| compound | space group | case | expt. | functional | remark | result |
|---|---|---|---|---|---|---|
| Bi2S6O21 | P-1 | chlorine at the oxygen position, Wyckoff position 2i (0.23, 0.7, 0.03) | - | HSE | - | (+/-) level relative to the valence band maximum 3.25 eV; (+/-) level's depth below the conduction band minimum 2.77 eV |
| Ca3Zn2S5 | P3m1 | - | - | r²SCAN | - | density ρ 3.09 g/cm^3; energy above the lowest-energy combination of other phases 117 meV/atom; cohesive energy 4.14 eV/atom |
| CoPd3Ni4 | I4/mmm | - | - | EAM (force field) | without LO-TO splitting | maximum zone-center phonon frequency (no LO-TO splitting) 266 cm⁻¹ |
| CsScGeS3 | P21/m | at 600 K | - | r2SCAN+rVV10 | - | phonon frequency below which 50% of the heat is carried for a grain size of 100 nm 57 cm⁻¹; phonon frequency below which 90% of the heat is carried for a grain size of 100 nm 204 cm⁻¹ |
| La4Ti3O8S4 | C2 | - | - | r²SCAN | - | bulk elastic modulus 96 GPa |
| Ba2BN2F | Pnma | B vacancy | - | HSE | - | (0/-) level relative to the valence band maximum 2.68 eV; (0/-) level's depth below the conduction band minimum 1.01 eV; (-/2-) level relative to the valence band maximum 3.59 eV; (-/2-) level's depth below the conduction band minimum 0.11 eV; (2-/3-) level relative to the valence band maximum 3.67 eV; (2-/3-) level's depth below the conduction band minimum 0.02 eV |
| Na16Ba6N | Im-3m | neutral barium-on-sodium antisite (6-fold site), calculated in a cell of 46 atoms | - | r2SCAN-L | - | density of electronic states g(E) within roughly 0.4 eV on either side of the Fermi level 0.820 states/eV per atom |
| α-GaN | - | nitrogen self-interstitial | - | r2SCAN with HSE06 band edges | - | (2+/+) level relative to the valence band maximum 0.36 eV; (2+/+) level's depth below the conduction band minimum 2.84 eV; (+/0) level relative to the valence band maximum 2.00 eV; (+/0) level's depth below the conduction band minimum 1.20 eV; (0/-) level relative to the valence band maximum 2.61 eV; (0/-) level's depth below the conduction band minimum 0.58 eV |
| V5O9 | P1 | - | - | r2SCAN+U | - | maximum magnetic moment on an individual atom 1.39 μ_B; magnetic polarization J 0.58 T; energy of the lowest non-ferromagnetic order relative to the ferromagnetic state 8 meV per magnetic atom |
| B-Nb2O5 | C2/c | - | refractive index 2.64 (B, at 632.8 nm) | r2SCANh, of the electrons alone, at long wavelengths | - | birefringence 0.262; refractive index 2.299 |
| Ba2CoAgC | P4/mmm | - | - | HSE12s+SOC | doubtful: the cells may be in different spin or electronic states, so their differences needn't come from the stated change | density of electronic states g(E) within roughly 0.2 eV on either side of the Fermi level 0.399 states/eV per atom |
| Pb2SnSTe2 | P3m1 | biaxially strained by -0.8% in the (0001) plane | - | GGA-PBEsol | without LO-TO splitting | maximum zone-center phonon frequency (no LO-TO splitting) 178 cm⁻¹ |